Calculated properties

crystal, symmetry, method, ⟨V_Bader⟩(Zr) [Å3], ⟨V_Bader⟩(Zn) [Å3], ⟨V_Bader⟩(Al) [Å3], ⟨V_Bader⟩(Ge) [Å3]
Al3ZnZr3Ge2, #189, r2SCAN, 15.7, 21.9, 11.6, 26.2